Computed values

Task: estimate the DFT-LDA result for Si6Ge5C in P31m.
Answer: cell volume V (12 atoms) 224.4 Å³ and volume per atom 18.70 Å³

Task: estimate the r²SCAN+rVV10 result for Bi2BaO4 in R-3m, No. 166.
Answer: cell volume V (hexagonal axes, Z = 3) 370.2 Å³

Q: What does r²SCAN+U give for RuCrBa2O6 in P-6m2, No. 187?
A: The cell volume V (Z = 2) is 269.2 Å³.

Q: What does GGA-PBEsol give for HgCdCs2Br6 in P-3m1, No. 164?
A: The cell volume V is 341.3 Å³ and the number of formula units Z is 1.

Task: estimate the r2SCAN meta-GGA result for MgCsN3O6 in R3, No. 146.
Answer: cell volume V (hexagonal axes, 33 atoms) 448.0 Å³ and volume per atom 13.58 Å³

Task: estimate the r²SCAN+SOC result for CdZnSe2 in Cm, No. 8.
Answer: cell volume V 410.6 Å³ and number of formula units Z 4

Q: What does PET-OMat-S (machine-learned potential) give for Zn7W in I4/mmm, No. 139?
A: The cell volume V (16 atoms) is 234.6 Å³ and the volume per atom is 14.66 Å³.

Q: What does r2SCAN meta-GGA give for Ru2LiO4 in Fd-3m, No. 227?
A: The cell volume V is 593.0 Å³ and the number of atoms in the cell is 56.

Task: estimate the r²SCAN+rVV10 result for In4PbTe3 in I4/mcm, No. 140.
Answer: cell volume V (Z = 4) 977.0 Å³

Task: estimate the GGA-PBEsol result for NiPd4 in I4/m, No. 87.
Answer: cell volume V 138.4 Å³ and number of atoms in the cell 10

Q: What does r2SCAN meta-GGA give for V2Sr3H2O5 in I4/mmm, No. 139?
A: The cell volume V is 319.4 Å³ and the number of formula units Z is 2.

Task: estimate the GGA-PBEsol result for AlCu2Rh in P4/mmm, No. 123.
Answer: cell volume V (4 atoms) 49.64 Å³

Q: What does r²SCAN+rVV10 give for Tl2AgCuTe2 in P21/m?
A: The cell volume V (12 atoms) is 310.1 Å³.

Task: estimate the r²SCAN+rVV10 result for Ti3VC2Ge2 in P3m1.
Answer: cell volume V 102.3 Å³ and number of atoms in the cell 8

Task: estimate the HSE06 hybrid DFT result for InAl3Sb4 in Cm.
Answer: cell volume V (16 atoms) 490.7 Å³

Task: estimate the r²SCAN+rVV10 result for Sn5InTe6 in C2/m, No. 12.
Answer: cell volume V (24 atoms) 751.0 Å³